DFT results

HfSSe (P21/m, no. 11) by PET-OMat-S+D3(BJ) (machine-learned potential) → unit cell volume 138.6 Å³, number of formula units Z 2
V-Mo compound VMo3 (Fm-3m, no. 225) by r²SCAN → unit cell volume (Z = 4) 239.8 Å³, volume per atom 14.99 Å³
Na8PdBi7Sb2 (sodium palladium bismuth antimonide) (P4/mmm, no. 123) by r²SCAN+rVV10 → cell volume (Z = 1) 478.8 Å³, volume per atom 26.60 Å³
Cu8Si (copper silicide) (I4/mmm, no. 139) by PET-OMAD-S (machine-learned potential) → cell volume V 205.7 Å³, number of atoms in the cell 18